Compound; Space group; Method; Remark; Net moment per formula unit [μB]
Ta6Mo3Fe; P21/m; r²SCAN; -; 0.00
CrSeBr; C2/m; rVV10; another spin order may be lower; 3.0
LiC3O3N3H3Cl; #160; r²SCAN; -; 0.00
Ho2NiMnO6; P21/c; r2SCAN+U; 4f moments left out; 5.0
CoPd; #187; GGA-PBEsol; -; 2.22
BaPd2Ga2; #129; r²SCAN; -; 0.00
Mg2MnRuN4; #123; r²SCAN; -; 0.00
Mo3VSe3Te5; #156; BEEF-vdW; another spin order may be lower; 0.88